Computed values

Calculations on MoSnSe4 (space group Cm) (at p = 8 GPa) with PBEsol+DMFT yield a Sommerfeld coefficient of 5.004 mJ/(mol K²). Calculations on CuNi2Se6 (space group C2/m) with PBEsol+DMFT yield a Sommerfeld coefficient of 11.448 mJ/(mol K²).